DFT results

Task: estimate the B3LYP result for Mg3CdSTe3 (R3m).
Answer: unit cell volume (hexagonal axes) 771.2 Å³ and number of atoms in the cell 24

Task: estimate the r2SCAN+rVV10 result for rhombohedral thallium mercury beryllium fluoride (Tl2HgBe2F8) (R-3m, No. 166).
Answer: unit cell volume (hexagonal axes, Z = 3) 538.2 Å³ and volume per atom 13.80 Å³

Q: What does PBE give for monoclinic indium gallium antimonide (In5GaSb6) (Cm, No. 8)?
A: The unit cell volume is 848.9 Å³ and the number of formula units Z is 2.

Task: estimate the SevenNet-l3i5+D3(BJ) (machine-learned potential) result for cubic TiGeO4 (F-43m, No. 216).
Answer: cell volume 552.0 Å³ and number of atoms in the cell 24

Task: estimate the HISS result for orthorhombic CuGa2AsSeS (C222_1, No. 20).
Answer: conventional cell volume (Z = 4) 502.8 Å³

Q: What does N12 give for orthorhombic intermetallic BaCu (Cmcm, No. 63)?
A: The unit cell volume is 260.0 Å³ and the number of formula units Z is 4.

Q: What does PBEsol give for trigonal Fr4K2ICl5 (P-3m1, No. 164)?
A: The unit cell volume is 492.6 Å³, the number of formula units Z is 1 and the volume per atom is 41.05 Å³.

Task: estimate the PBEsol result for rhombohedral magnesium cadmium beryllium selenide (Mg2Cd4BeSe7) (R3m, No. 160).
Answer: unit-cell volume (hexagonal axes) 1091 Å³, number of atoms in the cell 42 and volume per atom 25.99 Å³

Q: What does PBEsol give for In2GaSb3 (Imm2)?
A: The cell volume V (Z = 2) is 390.0 Å³.

Task: estimate the rev-vdW-DF2 result for LiB2N2I (Imm2).
Answer: cell volume V (24 atoms) 438.7 Å³

Q: What does PBE give for TmMnGe (Pnma)?
A: The cell volume is 224.2 Å³, the number of formula units Z is 4 and the volume per atom is 18.68 Å³.

Task: estimate the r2SCAN+rVV10 result for trigonal Mo4As2S11 (P3, No. 143).
Answer: conventional cell volume 375.7 Å³, number of atoms in the cell 17 and volume per atom 22.10 Å³

Q: What does r2SCAN+rVV10 give for monoclinic Bi2InS4Cl (C2/m, No. 12)?
A: The volume of the unit cell (Z = 2) is 371.4 Å³.

Q: What does PET-OMAD-S (machine-learned potential) give for tetragonal tantalum antimonide (Ta3Sb4) (I4/mmm, No. 139)?
A: The cell volume (Z = 2) is 286.3 Å³.

Q: What does r²SCAN give for Au7Ag2In2 (C2/m)?
A: The unit cell volume (Z = 2) is 424.7 Å³.

Task: estimate the SevenNet-l3i5 (machine-learned potential) result for Rh.
Answer: volume of the conventional unit cell (4 atoms) 56.96 Å³